First-principles data

At the HSE06 level, SrCaNb<sub>2</sub>B<sub>8</sub> (space group No. 71) shows a unit cell volume of 257.5 Å³, a number of formula units Z of 2 and a volume per atom of 10.73 Å³.
According to r²SCAN, Sr<sub>3</sub>Zn<sub>8</sub> (space group No. 71) has a unit cell volume of 502.3 Å³ and a number of atoms in the cell of 22.
According to r²SCAN, Sr<sub>2</sub>PdAu<sub>3</sub>Ga<sub>4</sub> (space group No. 115) has a unit cell volume of 210.4 Å³, a number of atoms in the cell of 10 and a volume per atom of 21.04 Å³.
At the r²SCAN level, ordered Hf<sub>2</sub>Se<sub>0.5</sub>S<sub>0.5</sub> (space group No. 38) shows a unit cell volume of 241.4 Å³ and a number of atoms in the cell of 12.
At the PET-OMat-S (machine-learned potential) level, SnCN<sub>2</sub>H<sub>5</sub>Cl<sub>3</sub> (space group No. 38) shows a unit cell volume of 404.3 Å³, a number of formula units Z of 2 and a volume per atom of 16.85 Å³.
According to PBE, NaMnSnS<sub>4</sub> (space group No. 10) has a unit cell volume (Z = 1) of 156.2 Å³ and a volume per atom of 22.32 Å³.
According to r²SCAN, Fe<sub>3</sub>CoPd<sub>4</sub>Ni<sub>4</sub> (space group No. 25) has a unit cell volume of 150.3 Å³, a number of formula units Z of 1 and a volume per atom of 12.53 Å³.
At the PBE+D3(BJ) level, WSSe (space group No. 164) shows a unit cell volume of 111.7 Å³, a number of atoms in the cell of 6 and a volume per atom of 18.61 Å³.
According to r2SCAN+rVV10, CsAu2P (space group P4/nmm) has a unit cell volume (8 atoms) of 227.2 Å³.
At the r²SCAN level, YAg (space group No. 63) shows a unit cell volume of 197.1 Å³ and a number of formula units Z of 4.
According to r²SCAN, TiGe (space group No. 62) has a unit cell volume (Z = 8) of 255.5 Å³.
According to mBEEF, MgZrCu<sub>4</sub> (space group No. 216) has a unit cell volume of 340.8 Å³ and a number of atoms in the cell of 24.
According to PBEsol, alpha-germanium telluride has a unit cell volume (hexagonal axes) of 157.4 Å³ and a number of formula units Z of 3.
According to HSE06, manganese(II) oxide (space group No. 36) (remark: doubtful: it relaxed to a cell whose proportions differ from the given one's by over 8%) has a unit cell volume (8 atoms) of 105.5 Å³.
At the PBE level, zinc tin nitride (space group No. 46) shows a unit cell volume of 448.2 Å³, a number of atoms in the cell of 32 and a volume per atom of 14.01 Å³.
At the HSE06 level, NaZnAs (space group No. 129) shows a unit cell volume (6 atoms) of 122.5 Å³.
According to r²SCAN, PbGeSi (space group No. 164) has a unit cell volume (6 atoms) of 159.6 Å³.
According to PET-OMat-S (machine-learned potential), Ca<sub>4</sub>CdSn<sub>2</sub> (space group No. 166) has a unit cell volume (hexagonal axes) of 668.4 Å³, a number of atoms in the cell of 21 and a volume per atom of 31.83 Å³.
At the PET-MAD-S 1.6+D3(BJ) (machine-learned potential) level, Al<sub>2</sub>NP (space group No. 51) (remark: doubtful: the cells may differ in a second way, such as a distortion that only some of them made, so their differences needn't come from the stated change) shows a unit cell volume (8 atoms) of 113.2 Å³ and a volume per atom of 14.15 Å³.
According to PBEsol, Hf<sub>3</sub>B<sub>4</sub> (space group No. 71) has a unit cell volume (14 atoms) of 159.6 Å³.
At the optB88-vdW level, Y4As2S3 (space group P-6m2) shows a unit cell volume (Z = 1) of 230.1 Å³.
At the PET-OMat-S (machine-learned potential) level, AuPb (space group No. 11) shows a unit cell volume of 100.2 Å³ and a number of formula units Z of 2.
At the PBE+D3 level, (AsCl3)(AsOCl3) (space group P-1) shows a unit cell volume of 485.3 Å³ and a number of formula units Z of 2.
At the r²SCAN level, RuCo<sub>3</sub>NiSi<sub>10</sub> (space group No. 44) shows a unit cell volume (30 atoms) of 391.2 Å³.
According to rev-vdW-DF2, CaMnCl4 (space group P2/m) has a unit cell volume (Z = 1) of 148.8 Å³.
At the r²SCAN level, Pt<sub>4</sub>Cu<sub>3</sub>Ge (space group No. 123) shows a unit cell volume of 110.9 Å³ and a number of atoms in the cell of 8.
According to PBEsol, CaMg<sub>2</sub>S<sub>3</sub> (space group No. 164) has a unit cell volume (6 atoms) of 113.9 Å³ and a volume per atom of 18.98 Å³.
At the r²SCAN level, TmCuO<sub>2</sub> (space group No. 13) shows a unit cell volume (8 atoms) of 110.1 Å³.
At the r²SCAN level, Mn2P2S7 (space group C2) shows a unit cell volume of 500.7 Å³ and a number of atoms in the cell of 22.
At the r2SCAN+D3(BJ) level, Na2TeI6 (space group R-3) shows a unit cell volume (hexagonal axes, 27 atoms) of 1040 Å³ and a volume per atom of 38.53 Å³.
According to PBEsol, Ca3Sr (space group Pm-3m) has a unit cell volume of 173.3 Å³ and a number of formula units Z of 1.
At the r²SCAN level, CsAu<sub>2</sub>In<sub>3</sub> (space group No. 164) shows a unit cell volume of 377.0 Å³ and a number of atoms in the cell of 12.